Simulation summary

Calculations on orthorhombic SrIrO4 (Pbcm, #57) with DFT (r2SCAN) (remark: without LO-TO splitting) yield a highest Γ-point phonon frequency of 753 cm^-1.
With DFT (r2SCAN), we obtain for trigonal La2Pd6B (P-3m1, #164) a R(450 nm) of 46 %, a R(550 nm) of 51 %, a R(633 nm) of 46 % and a R(650 nm) of 45 %.
With HSE06 + SOC, we obtain for electrons in monoclinic BiInS3 (P2_1/m, #11) a Seebeck coefficient (1e+18 cm⁻³ doping, 900 K) of -566 uV/K, a Seebeck coefficient (1e+19 cm⁻³ doping, 900 K) of -371 uV/K, a Seebeck coefficient (1e+20 cm⁻³ doping, 900 K) of -190 uV/K and a Seebeck coefficient (1e+21 cm⁻³ doping, 900 K) of -55 uV/K.
With DFT (r2SCAN), we obtain for trigonal Ti3WC2As2 (P3m1, #156) (remark: doubtful) a ρ(300 K) of 40.0 uOhm cm.
Calculations on orthorhombic Si13C (Imm2, #44) (under 15 GPa pressure) with DFT (r2SCAN) yield a computed VBM–CBM gap of 0.00 eV.
Calculations on rhombohedral La2PbSnO6 (R-3, #148) with DFT (r2SCAN) (remark: without LO-TO splitting) yield a highest Γ-point phonon frequency of 610 cm^-1.
With DFT (r2SCAN), we obtain for tetragonal BiAl2S4 (P4/nnc, #126) a S NQCC (absolute value) of 6.65 MHz and a highest pure quadrupole resonance frequency of sulfur of 3.37 MHz.
Calculations on Y5Si2Te (I4/mcm) with DFT (r2SCAN) yield a Fermi-level density of states g(EF) in the presence of SOC of 0.63 per eV per atom.